Q: What does PBEsol give for Hf3 N4 (Pnma, #62)?
A: The net magnetic moment is 0.00 μB per formula unit.

Q: What does r²SCAN give for Cu2 Ge1 O4 (P4/nmm, #129)?
A: The magnetic moment is 0.00 μB/formula unit.

Task: estimate the r²SCAN result for USn3 (Pm-3m).
Answer: net moment 0.00 μB/formula unit

Task: estimate the r²SCAN+rVV10 result for Bi2 Ga4 O10 (P21212, #18).
Answer: magnetic moment per formula unit 0.00 μB

Task: estimate the PBE+U result for Cd1 F6 Li1 Mn1 (C2/c, #15) (remark: another spin order may be lower).
Answer: net magnetic moment 4.00 μB/formula unit

Q: What does PBEsol give for Cu4 Ge2 Mg1 O8 Zn1 (P2/m, #10)?
A: The total spin moment per formula unit is 0.00 μB.

Task: estimate the BEEF-vdW result for Mn2GaB2 (R-3m).
Answer: total spin moment 0.00 μB/formula unit

Q: What does r²SCAN give for NiAs-type ScTe (P63/mmc)?
A: The magnetic moment per formula unit is 0.00 μB.

Q: What does HSE06 give for Sn2SbVO6 (Pmm2) (remark: another spin order may be lower)?
A: The total magnetic moment is 0.98 μB per formula unit.

Task: estimate the r²SCAN result for kappa-phase Hf9Mo4Si.
Answer: net magnetic moment 0.00 μB per formula unit

Task: estimate the r²SCAN result for La3 O3 Sn1 (C2/m, #12).
Answer: total spin moment per formula unit 0.38 μB

Q: What does r²SCAN give for YNiAl2 (Cmcm)?
A: The magnetic moment is 0.00 μB/formula unit.

Task: estimate the r²SCAN+rVV10 result for KBaTa2O6 (Fm-3m).
Answer: magnetic moment per formula unit 0.00 μB

Q: What does HSEsol give for Al2 Te5 Zn2 (P21, #4)?
A: The net magnetic moment is 0.00 μB per formula unit.

Task: estimate the r²SCAN+U result for K3 Ni2 O5 (P-1, #2).
Answer: total magnetic moment per formula unit 0.00 μB

Task: estimate the r²SCAN result for MnNi4 (Cmmm).
Answer: net magnetic moment 6.29 μB per formula unit

Task: estimate the r²SCAN+U result for Li2 Mn1 O6 W1 (R3, #146).
Answer: total spin moment 0.00 μB per formula unit

Q: What does r²SCAN give for As3 Ca3 Tl1 (Pnma, #62)?
A: The total spin moment is 0.00 μB/formula unit.

Task: estimate the PBEsol result for Cu2Be3B (R-3m).
Answer: total spin moment 0.00 μB per formula unit

Task: estimate the PBEsol result for Mn3 Ni1 Pt4 (Cmmm, #65).
Answer: magnetic moment 0.00 μB per formula unit

Task: estimate the PBE result for H6 Na1 Rb2 Y1 (Fm-3m, #225).
Answer: magnetic moment 0.00 μB/formula unit

Task: estimate the LDA result for Co2RuSi (Fm-3m) (remark: doubtful; another spin order may be lower).
Answer: total magnetic moment 3.01 μB/formula unit

Q: What does HSE06 give for Fe16 Mn7 O32 (P-1, #2) (remark: the magnetic order is undecided)?
A: The net magnetic moment is 25.00 μB per formula unit.

Q: What does r²SCAN+D4 give for B19 MoPt?
A: The total spin moment per formula unit is 0.00 μB.